With r2SCAN+D4, we obtain for P14Se6 in P1 a cell volume V (20 atoms) of 505.0 Å³ and a volume per atom of 25.25 Å³. With MACE-MPA-0 (machine-learned potential), we obtain for YNiLi in Pmma, No. 51 (remark: doubtful: it relaxed to a cell whose proportions differ from the given one's by over 8%) a unit cell volume of 130.1 Å³, a number of formula units Z of 2 and a volume per atom of 21.68 Å³. Calculations on Cu in Fm-3m with EAM (force field) yield a cell volume (4 atoms) of 47.24 Å³. With DFT-PBEsol, we obtain for Ti3NbRu2 in P4/mmm a volume of the unit cell (6 atoms) of 90.14 Å³. With SCAN, we obtain for vacancy-ordered double perovskite Rb2ZrCl6 in Fm-3m, No. 225 a conventional cell volume (Z = 4) of 1044 Å³. Calculations on K3Ag3As2 in R-3m, No. 166 with DFT-r2SCAN yield a conventional cell volume (hexagonal axes, 24 atoms) of 663.5 Å³ and a volume per atom of 27.65 Å³. With DFT-r2SCAN, we obtain for Ga6PSb5 in P3m1 a volume of the unit cell of 328.4 Å³ and a number of atoms in the cell of 12. With SevenNet-l3i5 (machine-learned potential), we obtain for ScGa2AlO6 in R3, No. 146 a unit cell volume (hexagonal axes, Z = 3) of 306.6 Å³. Calculations on Ba2Ca9Sb6 in P-31m with DFT-PBE yield a cell volume of 597.4 Å³, a number of formula units Z of 1 and a volume per atom of 35.14 Å³. With DFT-PBE, we obtain for orthorhombic SrH2 a unit cell volume of 179.4 Å³, a number of formula units Z of 4 and a volume per atom of 14.95 Å³. Calculations on Hf3Al3C5 in P63/mmc with PET-MAD-S 1.6 (machine-learned potential) yield a unit cell volume (Z = 2) of 261.5 Å³. Calculations on LiSn2P2 in P-3m1, No. 164 with DFT-r2SCAN yield a unit cell volume (Z = 1) of 115.1 Å³. With DFT-HSE06, we obtain for In2AlGaP3As in Cm, No. 8 a volume of the unit cell of 377.0 Å³, a number of formula units Z of 2 and a volume per atom of 23.56 Å³. With DFT-PBE, we obtain for Zr2Ge2PF in P4mm, No. 99 a unit cell volume (6 atoms) of 103.3 Å³. Calculations on YLuSi2O7 in C2, No. 5 with r2SCAN+D3(BJ)-ATM yield a conventional cell volume of 279.4 Å³ and a number of atoms in the cell of 22. With PET-MAD-S 1.6 (machine-learned potential), we obtain for CaHf4Zn5 in P4/mmm a unit cell volume of 186.6 Å³ and a number of atoms in the cell of 10. Calculations on Cd2ZnTe3 in Imm2 with PET-MAD-S 1.6 (machine-learned potential) yield a unit cell volume of 393.6 Å³ and a number of atoms in the cell of 12. Calculations on Bi2CoTiO6 in R3, No. 146 with r2SCAN+U yield a conventional cell volume (hexagonal axes, Z = 3) of 381.3 Å³. With PET-OMAD-S (machine-learned potential), we obtain for Sr3InO in Pm-3m, No. 221 a cell volume V of 135.8 Å³ and a number of atoms in the cell of 5. With rev-vdW-DF2, we obtain for BiCuO2 in P21/m, No. 11 a conventional cell volume (Z = 2) of 131.2 Å³. Calculations on Li2ReS3 in R-3c, No. 167 with DFT-r2SCAN yield a unit cell volume (hexagonal axes) of 528.0 Å³ and a number of formula units Z of 6. Calculations on BaCaTiO4 in I4mm, No. 107 with rigid-ion Morse (force field) yield a conventional cell volume of 195.4 Å³ and a number of atoms in the cell of 14. With PBE+U, we obtain for Ca2V3Ag2O10 in I4/mmm, No. 139 a unit-cell volume (Z = 2) of 401.5 Å³. With DFT-r2SCAN, we obtain for Na4IrO4 in I4/m a conventional cell volume (18 atoms) of 237.4 Å³. Calculations on AgCu in Pm-3m, No. 221 with DFT (LDA) yield a volume of the conventional unit cell (2 atoms) of 27.10 Å³. Calculations on ordered Ga0.75Al0.25P in I-42m, No. 121 with r2SCANh yield a unit-cell volume (16 atoms) of 323.8 Å³. With DFT-r2SCAN, we obtain for C15 ZrCr2 a unit cell volume (Z = 8) of 356.8 Å³ and a volume per atom of 14.87 Å³. With PET-OMat-S (machine-learned potential), we obtain for ScRu3B2 in P6/mmm, No. 191 a unit cell volume (6 atoms) of 76.41 Å³. With DFT-PBEsol, we obtain for CaSnSb2O8 in Cmmm a conventional cell volume of 301.4 Å³, a number of formula units Z of 2 and a volume per atom of 12.56 Å³. With DFT-r2SCAN, we obtain for Cs2KLaCl6 in Fm-3m, No. 225 a unit cell volume of 1513 Å³ and a number of formula units Z of 4. With DFT-r2SCAN, we obtain for NaLiB2O4 in P21 a unit cell volume of 167.8 Å³ and a number of formula units Z of 2. Calculations on Cd2Hg3STe4 in Cm, No. 8 with BLYP yield a conventional cell volume of 744.9 Å³ and a number of atoms in the cell of 20.